Calculated properties

tetragonal Sr₂ScO₃H [I4mm, no. 107] by MACE-MPA-0 (machine-learned potential) -> conventional cell volume (14 atoms) 214.2 Å³
rhombohedral TlInO₂ (thallium indium oxide) [R-3m, no. 166] by r2SCAN meta-GGA -> conventional cell volume (hexagonal axes) 185.5 Å³, number of atoms in the cell 12
rhombohedral PbZnTi₂O₆ (lead zinc titanium oxide) [R3, no. 146] by r2SCAN meta-GGA -> conventional cell volume (hexagonal axes) 344.4 Å³, number of atoms in the cell 30, volume per atom 11.48 Å³
orthorhombic Bi₂O(SO₂)S [Cmme, no. 67] by r2SCAN+rVV10 -> conventional cell volume (28 atoms) 481.9 Å³
tetragonal KLi₂SbS₄ [I-42m, no. 121] by DFT (PBEsol) -> conventional cell volume 372.3 Å³, number of atoms in the cell 16
rhombohedral Hf₃STe₅ [R3, no. 146] by rVV10 -> conventional cell volume (hexagonal axes, Z = 3) 819.4 Å³, volume per atom 30.35 Å³
Bi4O3Se3 [C2] by r2SCAN+D3(BJ)-ATM -> conventional cell volume 476.6 Å³, number of formula units Z 2
hexagonal AgZn₃ intermetallic [P6₃/mmc, no. 194] by r2SCAN meta-GGA -> conventional cell volume 118.2 Å³, number of formula units Z 2
zincblende CdO by PBE+D3(BJ) -> conventional cell volume (Z = 4) 133.9 Å³
MnTi2Te4 [C2/m] by r2SCAN meta-GGA -> conventional cell volume 357.0 Å³, number of atoms in the cell 14, volume per atom 25.50 Å³
Hf3Mo [Fm-3m] by r2SCAN+rVV10 -> conventional cell volume (Z = 4) 315.4 Å³
TaIr [P4/mmm] by DFT (PBE) -> conventional cell volume 32.25 Å³, number of formula units Z 1